Sn2As2Te5 (P-3m1) | r2SCAN+rVV10 | volume of the conventional unit cell (9 atoms) 267.5 Å³
LiGdUF8 (I-4) | r2SCAN+U | volume of the conventional unit cell 310.9 Å³ | number of formula units Z 2
K2VI3F (Immm) | GGA-PBEsol | unit cell volume 427.3 Å³ | number of formula units Z 2
Bi2GeTe4 (R-3m) | vdW-DF-cx | unit cell volume (hexagonal axes) 664.6 Å³ | number of atoms in the cell 21
ScB3N4 (Pmm2) | PBE+D3(BJ) | unit cell volume 84.98 Å³ | number of atoms in the cell 8 | volume per atom 10.62 Å³
Mg2CdCuO4 (P4mm) | rev-vdW-DF2 | volume of the conventional unit cell (Z = 1) 89.36 Å³
BaPd2F8 (C2/m) | r2SCAN meta-GGA | unit-cell volume 346.9 Å³ | number of atoms in the cell 22
AlGeTe3 (P-31m) | r2SCAN+D4 | unit cell volume (Z = 2) 301.3 Å³
B1 LuS | PET-OMat-S (machine-learned potential) | unit cell volume (Z = 4) 155.5 Å³
Cu6TaO8 (I422) | r2SCAN meta-GGA | unit cell volume 381.0 Å³ | number of atoms in the cell 30
RhPd5 (P-3m1) | r2SCAN+rVV10 | volume of the unit cell (Z = 1) 87.72 Å³
PbSnSTe (R3m) | GGA-PBEsol | unit cell volume (hexagonal axes, Z = 3) 336.6 Å³ | volume per atom 28.05 Å³
Y2TeS (R-3m) | r2SCAN meta-GGA | unit cell volume (hexagonal axes) 300.7 Å³ | number of formula units Z 3 | volume per atom 25.06 Å³
Ce2PtRh5B2 (I4/mmm) | GGA-PBEsol | volume of the unit cell 297.4 Å³ | number of atoms in the cell 20
BeCu2SnSe3S (P1) | HSE06 hybrid DFT | volume of the unit cell (8 atoms) 167.3 Å³
L12 CrPt3 (Pm-3m) | CHGNet 0.3.0 (machine-learned potential) | cell volume V 60.27 Å³ | number of formula units Z 1
alpha-Sc | GGA-PBE | conventional cell volume 49.40 Å³ | number of atoms in the cell 2
BaMg2Sb2 (I4/mmm) | r2SCAN meta-GGA | unit-cell volume (10 atoms) 309.8 Å³ | volume per atom 30.98 Å³
Zr6RuTeSe (P-6) | PET-OMat-S (machine-learned potential) | unit-cell volume 188.1 Å³ | number of formula units Z 1
LaBiO2Se (P21/m) | GGA-PBEsol | conventional cell volume (Z = 2) 206.5 Å³
Sn2GeSe3 (P3m1) | r2SCAN+rVV10 | cell volume (Z = 1) 153.7 Å³
NaBeAs (P63/mmc) | HSE06 hybrid DFT | cell volume V 112.4 Å³ | number of atoms in the cell 6
ScSbSeTe2 (R3m) | PBE+D3(BJ) | cell volume (hexagonal axes, 15 atoms) 416.2 Å³
InGaS3 (R3m) | PET-OMAD-S+D3(BJ) (machine-learned potential) | unit cell volume (hexagonal axes, Z = 3) 288.1 Å³
AlRe3 (Fm-3m) | DFT-LDA | cell volume 225.2 Å³ | number of formula units Z 4
Cs4Mg2SnSi (Amm2) | PBE0-1/3 | unit cell volume 721.1 Å³ | number of formula units Z 2 | volume per atom 45.07 Å³
Fe5Pb2Ge (I4/mmm) | GGA-PBEsol | cell volume (Z = 2) 229.0 Å³
Mg6TiO8 (Fm-3m) | DFT-LDA | unit-cell volume (60 atoms) 579.0 Å³ | volume per atom 9.650 Å³
K2HfTaO6 (Fm-3m) | DFT-LDA | cell volume (40 atoms) 521.7 Å³
D019 YMg3 | revTPSS | cell volume V 197.8 Å³ | number of formula units Z 2
Sc2Pd3Sn (P-3m1) | r2SCAN meta-GGA | unit cell volume (6 atoms) 106.0 Å³
WO3 (P63cm) | HSE06 hybrid DFT | unit cell volume 360.2 Å³ | number of formula units Z 6